Calculated properties

Within r2SCAN+U, quasi-harmonic to first order, CuO [P42/m] is found to have a mean linear thermal expansivity α (r2SCAN+U, T = 300 K) of 6.8 ppm/K, a mean linear thermal expansion coefficient from 300 to 1000 K calculated with r2SCAN+U of 8.3 ppm/K, a mode-averaged Gruneisen parameter ⟨γ⟩ at T = 300 K calculated with r²SCAN+U of 1.09 and a r2SCAN+U thermal pressure coefficient at 300 K of 3.54 MPa/K. Experiment gives CuO (C2/c) a linear thermal expansion coefficient of 9.3 10⁻⁶/K (mean).